PBEsol+DMFT gives C11b NbSi2 (+6.75% shear strain between [100] and [001]) an electronic specific heat coefficient Cel/T of 2.346 mJ/(mol K²). As measured, unstrained NbSi2 (P6222) has a Sommerfeld coefficient of 3.45 mJ/(mol K²) (low-temperature specific heat).